First-principles data

cubic Rb2LiLuF6 in Fm-3m; r2SCAN0; volume of the unit cell: 600.0 Å³; number of formula units Z: 4